Simulation summary

Crystal & Method & Remark & Result \\
\hline
NiTiO$_{3}$(0001)/PbSe(111) & r2SCAN+rVV10 with HSE06 band edges & - & valence-band offset (NiTiO$_{3}$ minus PbSe) -2.78 eV \\
CuInSe$_{2}$(110)/AlInAs$_{2}$(112) [zincblende (110)], fit 2 & r2SCAN+rVV10 & not checked against measurements & valence-band offset (CuInSe$_{2}$ minus AlInAs$_{2}$) 0.28 eV; conduction-band offset (CuInSe$_{2}$ minus AlInAs$_{2}$) -0.84 eV \\
InGaSb$_{2}$(100) [zincblende (110)]/rhombohedral BaTiO$_{3}$(11$\bar{2}$0) & r2SCAN+rVV10 with HSE06 band edges & - & valence-band offset (InGaSb$_{2}$ minus BaTiO$_{3}$) 3.05 eV; conduction-band offset (InGaSb$_{2}$ minus BaTiO$_{3}$) -0.51 eV \\
Fm-3m MgS(100) on I-4 ZnGa2Te4(100) & r2SCAN+rVV10 with HSE06 band edges & - & valence-band offset (MgS minus ZnGa$_{2}$Te$_{4}$) -0.28 eV; conduction-band offset (MgS minus ZnGa$_{2}$Te$_{4}$) 2.02 eV \\
BeTe(110)/AlGaAs$_{2}$(100) [zincblende (110)], fit 3 & r2SCAN+rVV10 with dielectric-dependent hybrid r2SCAN band edges & this method missed its lab check & valence-band offset (BeTe minus AlGaAs$_{2}$) -0.17 eV; conduction-band offset (BeTe minus AlGaAs$_{2}$) 0.70 eV \\
I4/mcm BaTe2(100) on I4/mmm Na4OI2(001) & r2SCAN+rVV10 with HSE06 band edges & - & valence-band offset (BaTe$_{2}$ minus Na$_{4}$OI$_{2}$) 1.53 eV; conduction-band offset (BaTe$_{2}$ minus Na$_{4}$OI$_{2}$) -1.12 eV \\
LiNbO$_{3}$(11$\bar{2}$0)/Ba$_{2}$HfS$_{4}$(101) & r2SCAN+rVV10 with HSE06 band edges & - & valence-band offset (LiNbO$_{3}$ minus Ba$_{2}$HfS$_{4}$) -2.38 eV; conduction-band offset (LiNbO$_{3}$ minus Ba$_{2}$HfS$_{4}$) 1.03 eV \\
MgB$_{4}$(001)/Sr$_{2}$ZnN$_{2}$(110) & r2SCAN+rVV10 with HSE06 band edges & - & valence-band offset (MgB$_{4}$ minus Sr$_{2}$ZnN$_{2}$) 1.66 eV; conduction-band offset (MgB$_{4}$ minus Sr$_{2}$ZnN$_{2}$) 0.714 eV \\